α-HgS, at a pressure of 1.5 GPa; HSE06+D3; effective mass of electrons 0.46 m_0 [experimental value: HgS (zinc blende, F-43m) at ambient pressure: electron mass = 0.05 m_e]
AuRbF6 [R-3]; r²SCAN+rVV10 (remark: doubtful); effective mass of electrons 5.05 m_0
Tl2MnHf2Se6 [C2/m]; r²SCAN+rVV10; effective mass of electrons 0.83 m_0
WSc6O12 [R-3]; revTPSS (remark: doubtful); effective mass of electrons 4.18 m_0
InAl4As4Sb [R3m], -1% biaxial strain in the (0001) plane; r2SCAN meta-GGA (remark: doubtful); effective mass of electrons 0.34 m_0
YSeF [R-3m]; r2SCAN meta-GGA; effective mass of electrons 0.59 m_0
Tl4LiF5 [I4/m]; GGA-PBEsol; effective mass of electrons 0.35 m_0
Li2Cs3Br3Cl2 [I4/mmm]; r²SCAN+rVV10; effective mass of electrons 0.41 m_0
trirutile-type Li2MoF6 [P42/mnm]; r²SCAN+U; effective mass of electrons 16.00 m_0
ScSeCl7 [P1]; r²SCAN+D3(BJ) (remark: doubtful); effective mass of electrons 3.71 m_0
BaTl2I4 [Cmmm]; r²SCAN+rVV10; effective mass of electrons 0.32 m_0
PbAt2 [R-3m]; rVV10; effective mass of electrons 0.19 m_0